Simulation summary

According to r²SCAN, rock-salt CZr (Fm3̄m, #225) has a bulk modulus B of 231 GPa. Measurements on it find a bulk modulus of 220 GPa (single crystal, 298 K). According to r²SCAN with HSE06 band edges, ZnO (0001) contacted by RuGa (remark: this method failed its lab check) has a Schottky barrier height for electrons of -0.29 eV and a Schottky barrier height for holes of 2.79 eV. According to r²SCAN+rVV10, Au₂S (P4/nmm, #129) has a density of states at the Fermi level with spin-orbit coupling of 0.006 per eV per atom. According to PBEsol+DMFT, Co₄Fe₃Ni (P4̄m2, #115) has a max. long-lived d moment (PM state) of 1.716 Bohr magnetons, a largest instantaneous d-shell magnetic moment of 2.335 Bohr magnetons and a mass enhancement m*/m of 2.860.